| Compound | Symmetry | Case | Functional | Remark | Result |
|---|---|---|---|---|---|
| caesium tellurite (Cs2TeO3) | P321 | free carriers (electrons) | HSE06 with spin–orbit coupling | - | maximum PF/τ at 300 K 10 ×10¹⁰ W/(m K² s); maximum PF/τ at 600 K 19 ×10¹⁰ W/(m K² s); maximum PF/τ at 900 K 22 ×10¹⁰ W/(m K² s) |
| HP-bismuth sesquioxide | P31c | free carriers (electrons) | r²SCAN with spin–orbit coupling | - | maximum PF/τ at 300 K 4.2 ×10¹⁰ W/(m K² s); maximum PF/τ at 600 K 11 ×10¹⁰ W/(m K² s); maximum PF/τ at 900 K 19 ×10¹⁰ W/(m K² s) |
| Ruddlesden–Popper Ba3Sn2O7 | - | free carriers (electrons) | r²SCAN with spin–orbit coupling | - | maximum PF/τ at 300 K 2.7 ×10¹⁰ W/(m K² s); maximum PF/τ at 600 K 7.6 ×10¹⁰ W/(m K² s); maximum PF/τ at 900 K 13 ×10¹⁰ W/(m K² s) |
| AsPO5 | C2/c | holes | r²SCAN with spin–orbit coupling | - | maximum PF/τ at 300 K 16 ×10¹⁰ W/(m K² s); maximum PF/τ at 600 K 25 ×10¹⁰ W/(m K² s); maximum PF/τ at 900 K 28 ×10¹⁰ W/(m K² s) |
| Ba3Bi2O6 | I4/mmm | free carriers (electrons) | HSE06 with spin–orbit coupling | - | maximum PF/τ at 300 K 19 ×10¹⁰ W/(m K² s); maximum PF/τ at 600 K 29 ×10¹⁰ W/(m K² s); maximum PF/τ at 900 K 35 ×10¹⁰ W/(m K² s) |
| ordered CaZr0.5Ti0.5SiO5 | P-1 | free carriers (electrons) | r²SCAN with spin–orbit coupling | The electrons are so heavy that they may hop rather than move in bands, which the calculation assumes | maximum PF/τ at 300 K 11 ×10¹⁰ W/(m K² s); maximum PF/τ at 600 K 10 ×10¹⁰ W/(m K² s); maximum PF/τ at 900 K 9.3 ×10¹⁰ W/(m K² s) |
| Ca3MgSe4 | P4/mmm | holes | HSE06 with spin–orbit coupling | - | maximum PF/τ at 300 K 5.3 ×10¹⁰ W/(m K² s); maximum PF/τ at 600 K 12 ×10¹⁰ W/(m K² s); maximum PF/τ at 900 K 19 ×10¹⁰ W/(m K² s) |
| Mg(BF4)F | C2/c | free carriers (electrons) | r²SCAN with spin–orbit coupling | - | maximum PF/τ at 300 K 3.3 ×10¹⁰ W/(m K² s); maximum PF/τ at 600 K 9.3 ×10¹⁰ W/(m K² s); maximum PF/τ at 900 K 17 ×10¹⁰ W/(m K² s) |
| Mg6SiO8 | Fm-3m | free carriers (electrons) | r²SCAN with spin–orbit coupling | - | maximum PF/τ at 300 K 2.6 ×10¹⁰ W/(m K² s); maximum PF/τ at 600 K 7.3 ×10¹⁰ W/(m K² s); maximum PF/τ at 900 K 13 ×10¹⁰ W/(m K² s) |
| ordered CuGa0.5Al0.5O2 | P-3m1 | holes | HSE06 with spin–orbit coupling | - | maximum PF/τ at 300 K 48 ×10¹⁰ W/(m K² s); maximum PF/τ at 600 K 84 ×10¹⁰ W/(m K² s); maximum PF/τ at 900 K 110 ×10¹⁰ W/(m K² s) |
| SrMg2CrN4 | Pmn21 | holes | HSE06 with spin–orbit coupling | - | maximum PF/τ at 300 K 12 ×10¹⁰ W/(m K² s); maximum PF/τ at 600 K 32 ×10¹⁰ W/(m K² s); maximum PF/τ at 900 K 43 ×10¹⁰ W/(m K² s) |
| Zn2SnS4 | I-42m | free carriers (electrons) | HSE06 with spin–orbit coupling | - | maximum PF/τ at 300 K 2.4 ×10¹⁰ W/(m K² s); maximum PF/τ at 600 K 9.7 ×10¹⁰ W/(m K² s); maximum PF/τ at 900 K 20 ×10¹⁰ W/(m K² s) |
| Ga7BN8 | Cm | holes | r²SCAN with spin–orbit coupling | - | maximum PF/τ at 300 K 13 ×10¹⁰ W/(m K² s); maximum PF/τ at 600 K 39 ×10¹⁰ W/(m K² s); maximum PF/τ at 900 K 64 ×10¹⁰ W/(m K² s) |
| tetragonal double perovskite barium yttrium tantalate | - | holes | HSE06 with spin–orbit coupling | - | maximum PF/τ at 300 K 35 ×10¹⁰ W/(m K² s); maximum PF/τ at 600 K 59 ×10¹⁰ W/(m K² s); maximum PF/τ at 900 K 70 ×10¹⁰ W/(m K² s) |
| InSbSe4 | P2/m | free carriers (electrons) | HSE06 with spin–orbit coupling | - | (S²σ/τ)_max at T = 900 K subject to abs(S) ≥ 100 μV/K 18 ×10¹⁰ W/(m K² s) |
| BaSrCaWO6 | P-1 | holes | r²SCAN with spin–orbit coupling | The holes are so heavy that they may hop rather than move in bands, which the calculation assumes | maximum PF/τ at 300 K 16 ×10¹⁰ W/(m K² s); maximum PF/τ at 600 K 17 ×10¹⁰ W/(m K² s); maximum PF/τ at 900 K 18 ×10¹⁰ W/(m K² s) |